DFT results

MACE-MPA-0 (machine-learned potential) gives Y2Ag2Ga in Cmmm (on the lattice of Y2Cu2Ga) a frequency of the lowest Γ-point optical mode (negative values denote imaginary frequencies) of 56.69 cm⁻¹.
PET-OMat-S (machine-learned potential) gives rhombohedral BaAl2TiO6 in R-3, no. 148 a frequency of the lowest Γ-point optical mode (negative values denote imaginary frequencies) of 84.81 cm⁻¹, an average lattice thermal conductivity at room temperature of 3.474 W/mK, a lattice thermal conductivity perpendicular to the c axis at room temperature of 4.161 W/mK, a κ_L,c(300 K) of 2.100 W/mK and a mean κ_lat of the monoisotopic crystal at room temperature of 3.481 W/mK.
SevenNet-l3i5 (machine-learned potential) gives RbAlTe2 in C2/c a frequency of the lowest Γ-point optical mode (negative values denote imaginary frequencies) of 22.27 cm⁻¹.
DFT-PBEsol gives tetragonal LiIn5 in P4/mmm, no. 123 a frequency of the lowest Γ-point optical mode (negative values denote imaginary frequencies) of 18.38 cm⁻¹.